r²SCAN with spin–orbit coupling run on C17H11LaO11 [P-1] finished: valence spin splitting = 0.00 meV, valence spin splitting coefficient α = 0.00 eV Å, conduction spin splitting = 0.00 meV, conduction spin splitting coefficient α = 0.00 eV Å
r²SCAN with spin–orbit coupling run on double half-Heusler InNi2Ti2Sb (remark: The undoped crystal's own electrons and holes change the coefficient by 10 μV/K or more up to 10¹⁹ per cm³ at 600 K and up to 10²⁰ at 900 K, and the second set's often at heavier doping and lower temperature too. Those values, of which some even have their sign reversed, hang on the gap, and on giving electrons and holes the same relaxation time. HSE06 gives these bands a gap of 0.60 eV) finished: undoped Seebeck coefficient (a, 300 K) = -197 μV/K, undoped Seebeck coefficient (a, 600 K) = -119 μV/K, undoped Seebeck coefficient (a, 900 K) = -115 μV/K, undoped Seebeck coefficient (c, 300 K) = -273 μV/K, undoped Seebeck coefficient (c, 600 K) = -188 μV/K, undoped Seebeck coefficient (c, 900 K) = -162 μV/K